DFT results

## Cs3Sb2I6Cl3 (P-3m1)
HSEsol results
conventional cell volume: 562.1 Å³
number of atoms in the cell: 14

## LaAg5 (P6/mmm)
vdW-DF3-opt1 results
unit cell volume (Z = 1): 124.2 Å³
volume per atom: 20.70 Å³

## CsAlO2 (Fd-3m)
r2SCAN+rVV10 results
cell volume: 531.2 Å³
number of atoms in the cell: 32

## Mn2NiP (P4/nmm)
r2SCAN+rVV10 results
unit cell volume: 91.84 Å³
number of formula units Z: 2